* AlCr3RhO12 (R-3, No. 148): r2SCAN+U cell volume V (hexagonal axes) 1440 Å³, number of formula units Z 6
* chalcopyrite LiInTe2 (I-42d): DFT (LDA) cell volume V (Z = 4) 505.3 Å³
* Mn17O4(AsO6)2(AsO4)4 (P-1, No. 2): r2SCAN+U cell volume V (Z = 1) 652.8 Å³
* alpha-CO: HSE06+D3 cell volume V (Z = 4) 176.3 Å³, volume per atom 22.03 Å³
* Cr2RhAu5 (I4/mmm): DFT (r2SCAN) cell volume V (16 atoms) 261.5 Å³
* SnSi11 (P1, No. 1): DFT-PBEsol cell volume V 253.3 Å³, number of formula units Z 1, volume per atom 21.11 Å³
* MgCd2S3 (P-3m1): PET-OMAD-S (machine-learned potential) cell volume V 113.8 Å³, number of formula units Z 1
* Ti4NbCo5 (P4/mmm, No. 123): DFT-PBEsol cell volume V 127.6 Å³, number of atoms in the cell 10
* Rb2MoO2S2 (C2/c, No. 15): hybrid DFT (HSE06) cell volume V (Z = 4) 756.8 Å³
* Ga2TeSe (R3m, No. 160): PBE+D3(BJ) cell volume V (hexagonal axes) 326.5 Å³, number of formula units Z 3, volume per atom 27.20 Å³
* Mg2PdCu3 (R-3m, No. 166): DFT (r2SCAN) cell volume V (hexagonal axes) 264.6 Å³, number of atoms in the cell 18, volume per atom 14.70 Å³
* Zr2N2O (I4/mmm, No. 139): PBEsol+U cell volume V (Z = 2) 175.6 Å³
* CoMnO3 (R-3, No. 148): DFT (r2SCAN) cell volume V (hexagonal axes) 284.4 Å³, number of formula units Z 6
* B3 AlAs: rSCAN cell volume V (8 atoms) 183.1 Å³
* ordered AgAl0.5Ga0.5Te2 (I-4, No. 82): PET-MAD-S 1.6+D3(BJ) (machine-learned potential) cell volume V (16 atoms) 482.4 Å³
* Ti3Se4STe (Cm, No. 8): r2SCAN+D3(BJ) cell volume V (18 atoms) 403.8 Å³
* ZnInSiN3 (Cc): PET-MAD-S 1.6 (machine-learned potential) cell volume V 283.9 Å³, number of atoms in the cell 24
* SrZnGa2Sn (Imm2, No. 44): DFT (r2SCAN) cell volume V 227.1 Å³, number of formula units Z 2, volume per atom 22.71 Å³
* ZrPtSi (F-43m, No. 216): DFT-PBEsol cell volume V 223.8 Å³, number of formula units Z 4
* B2 ScRu (Pm-3m, No. 221): DFT (r2SCAN) cell volume V 32.57 Å³, number of formula units Z 1, volume per atom 16.28 Å³
* pyrite-type SiP2: DFT (r2SCAN) cell volume V (12 atoms) 187.1 Å³
* Ba2PtCuSb2 (P-6m2, No. 187): MACE-MPA-0 (machine-learned potential) cell volume V (6 atoms) 179.0 Å³, volume per atom 29.84 Å³
* LiCu3ZrTe4 (P-43m, No. 215): DFT (r2SCAN) cell volume V (9 atoms) 235.7 Å³
* ZrTiC (P-62m, No. 189): PET-OMat-S (machine-learned potential) cell volume V 120.3 Å³, number of atoms in the cell 9, volume per atom 13.37 Å³
* Sr2Ta2W2O13 (I4/mmm, No. 139): DFT (r2SCAN) cell volume V (Z = 2) 498.2 Å³
* MoS3 (Pm-3m, No. 221): DFT-PBEsol cell volume V (4 atoms) 99.37 Å³
* half-Heusler TiNiSb: r2SCAN+rVV10 cell volume V (Z = 4) 204.5 Å³
* BaPa2O6 (P-31m, No. 162): DFT (r2SCAN) cell volume V (Z = 1) 167.5 Å³
* RuCu3Ga5 (I-4m2): DFT-PBEsol cell volume V (Z = 2) 276.5 Å³
* CoCuSn2 (P-3m1, No. 164): PET-OMat-S (machine-learned potential) cell volume V (Z = 1) 72.39 Å³, volume per atom 18.10 Å³
* Ba2PbGeF12 (C2/m, No. 12): PET-MAD-S 1.6 (machine-learned potential) cell volume V 475.7 Å³, number of formula units Z 2
* Cu2CoRhO4 (R-3m, No. 166): DFT (r2SCAN) cell volume V (hexagonal axes) 257.0 Å³, number of formula units Z 3